DFT results

Crystal & Space group & Functional & Remark & Result \\
\hline
NaGa₄ & I4/mmm & DFT-PBE & - & unit-cell volume 210.6 Å³; number of formula units Z 2 \\
auricupride (AuCu₃) & - & DFT-PBEsol & - & unit-cell volume (Z = 1) 51.28 Å³; volume per atom 12.82 Å³ \\
FeAsS & P2₁/c & DFT-PBEsol & - & unit-cell volume (Z = 4) 166.2 Å³ \\
LiAl(SO₄)₂ & C2 & hybrid DFT (HSE06) & - & unit-cell volume (24 atoms) 365.8 Å³ \\
Ti₂WAl₃ & P2/m & DFT (r2SCAN) & - & unit-cell volume (6 atoms) 93.74 Å³ \\
DyFe₅B₂ & Immm & DFT (r2SCAN) & - & unit-cell volume 187.5 Å³; number of atoms in the cell 16 \\
K2AlOHF5 & P2 & r2SCAN+rVV10 & - & unit-cell volume (Z = 2) 267.0 Å³ \\
Ba₂Rh₄Ga₂AsP & Amm2 & DFT-PBEsol & - & unit-cell volume 402.8 Å³; number of atoms in the cell 20 \\
Mo₄SbTe₇ & C2/m & r2SCAN+rVV10 & - & unit-cell volume 1203 Å³; number of formula units Z 4; volume per atom 25.06 Å³ \\
Pt & Fm-3m & EAM (force field) & - & unit-cell volume (4 atoms) 60.24 Å³; volume per atom 15.06 Å³ \\
HfTiSi₂ & P2₁/m & PET-OMat-S (machine-learned potential) & - & unit-cell volume 129.0 Å³; number of formula units Z 2 \\
NdGdO₃ & Cmc2₁ & DFT (r2SCAN) & - & unit-cell volume (Z = 4) 304.0 Å³ \\
Fr₂KYCl₆ & Fm-3m & DFT-PBEsol & - & unit-cell volume 1373 Å³; number of atoms in the cell 40 \\
NbMo₂Al₉ & Fmmm & DFT-PBEsol & - & unit-cell volume 725.5 Å³; number of atoms in the cell 48 \\
Al3NAs2 & I-4m2 & SevenNet-l3i5 (machine-learned potential) & doubtful: it relaxed to a cell whose proportions differ from the given one's by over 8% & unit-cell volume 218.9 Å³; number of atoms in the cell 12; volume per atom 18.25 Å³ \\
Sr(N₃)₂ & I422 & DFT (r2SCAN) & - & unit-cell volume (14 atoms) 208.3 Å³ \\
CuMgPdO₄ & Imma & DFT (r2SCAN) & - & unit-cell volume (28 atoms) 309.1 Å³ \\
HfWN & Cm & PET-MAD-S 1.6 (machine-learned potential) & - & unit-cell volume (Z = 6) 241.5 Å³ \\
K2Th2O5 & C2/m & DFT (r2SCAN) & - & unit-cell volume 750.6 Å³; number of atoms in the cell 36; volume per atom 20.85 Å³ \\
Pb2TiZrO6 & P4/mcc & SevenNet-l3i5 (machine-learned potential) & - & unit-cell volume 271.6 Å³; number of atoms in the cell 20 \\
Li₂CoCl₄ & Cmmm & DFT-PBEsol & - & unit-cell volume (14 atoms) 256.5 Å³ \\
Mo₄W₂CoIr & Pm & DFT-PBE & - & unit-cell volume 121.6 Å³; number of atoms in the cell 8 \\
BaSn₅ & P6/mmm & DFT (r2SCAN) & - & unit-cell volume 191.5 Å³; number of atoms in the cell 6; volume per atom 31.91 Å³ \\
CdHgSeTe & Pmm2 & Stillinger-Weber (force field) & - & unit-cell volume 123.1 Å³; number of atoms in the cell 4 \\
D022 NbAl₃ & - & PW91 & - & unit-cell volume (Z = 2) 128.5 Å³; volume per atom 16.07 Å³ \\
YSb & P4/mmm & DFT (r2SCAN) & - & unit-cell volume 55.02 Å³; number of atoms in the cell 2 \\
hcp Al & P63/mmc & DFT (r2SCAN) & - & unit-cell volume 32.01 Å³; number of atoms in the cell 2; volume per atom 16.01 Å³ \\
AgZn14Hf13O42 & P1 & hybrid DFT (HSE06) & - & unit-cell volume (Z = 1) 809.9 Å³; volume per atom 11.57 Å³ \\
Ca₅Ge₅H₂Br₁₄ & P3m1 & vdW-DF-cx & - & unit-cell volume 766.2 Å³; number of formula units Z 1; volume per atom 29.47 Å³ \\
MnFe₂Cl₆ & Ibam & r2SCAN+U+rVV10 & - & unit-cell volume (36 atoms) 796.7 Å³; volume per atom 22.13 Å³ \\
CuAl₂SeTe₃ & P1 & DFT (LDA) & - & unit-cell volume 185.9 Å³; number of formula units Z 1; volume per atom 26.56 Å³ \\
Cd₂PbS₂Te & Imm2 & HISS & - & unit-cell volume 359.8 Å³; number of formula units Z 2 \\